First-principles data

| Formula | Symmetry | Functional | Heat capacity at 50 K and constant volume [J/(mol K)] | Heat capacity at 100 K and constant volume [J/(mol K)] | Heat capacity at 200 K and constant volume [J/(mol K)] | Heat capacity at 298 K and constant volume [J/(mol K)] | Heat capacity at 600 K and constant volume [J/(mol K)] | Heat capacity at 1000 K and constant volume [J/(mol K)] |
|---|---|---|---|---|---|---|---|---|
| NiP2O6 | C2/c | r2SCAN+U | 18.0 | 54.0 | 108.0 | 141.3 | 189.9 | 209.7 |